Computed values

- AlSb2O6 (No. 150): r2SCAN width of the hyperbolic frequency range 0.22 eV, ⟨ε2^inter⟩ (800–2500 nm) 1.6
- Au5Al3 (No. 123): r2SCAN width of the hyperbolic frequency range 0.00 eV, ⟨ε2^inter⟩ (800–2500 nm) 38
- Ag3GaAl (No. 63): r2SCAN width of the hyperbolic frequency range 0.00 eV, ⟨ε2^inter⟩ (800–2500 nm) 55
- LaCuGa (No. 194): r2SCAN width of the hyperbolic frequency range 0.00 eV, ⟨ε2^inter⟩ (800–2500 nm) 38
- BaMg6Ga2 (No. 123): r2SCAN width of the hyperbolic frequency range 0.00 eV, ⟨ε2^inter⟩ (800–2500 nm) 40
- Sc5Cu4Ag (P4/mmm): r2SCAN width of the hyperbolic frequency range 0.00 eV, ⟨ε2^inter⟩ (800–2500 nm) 22
- Sr2Au3Zn6 (No. 189): r2SCAN width of the hyperbolic frequency range 0.00 eV, ⟨ε2^inter⟩ (800–2500 nm) 47
- Ca2La3Pt2 (No. 12): r2SCAN width of the hyperbolic frequency range 0.00 eV, ⟨ε2^inter⟩ (800–2500 nm) 38
- SrNi5P3 (No. 63): r2SCAN width of the hyperbolic frequency range 0.00 eV, ⟨ε2^inter⟩ (800–2500 nm) 33
- Mg2IrGa3 (No. 166): r2SCAN width of the hyperbolic frequency range 0.00 eV, ⟨ε2^inter⟩ (800–2500 nm) 29
- Au2InTe4 (No. 141): r2SCAN+rVV10 width of the hyperbolic frequency range 0.36 eV, ⟨ε2^inter⟩ (800–2500 nm) 5.3
- La8Ga2Sb (C2/m): r2SCAN width of the hyperbolic frequency range 0.00 eV, ⟨ε2^inter⟩ (800–2500 nm) 49
- Sc4C2F3 (P-3m1): r2SCAN+rVV10 width of the hyperbolic frequency range 0.24 eV, ⟨ε2^inter⟩ (800–2500 nm) 1.2
- Mg2Al (No. 12): r2SCAN width of the hyperbolic frequency range 0.00 eV, ⟨ε2^inter⟩ (800–2500 nm) 73
- GdNpRu2 (No. 123): r2SCAN width of the hyperbolic frequency range 0.00 eV, ⟨ε2^inter⟩ (800–2500 nm) 43
- CaIrPdSi2 (I-4m2): r2SCAN width of the hyperbolic frequency range 0.00 eV, ⟨ε2^inter⟩ (800–2500 nm) 34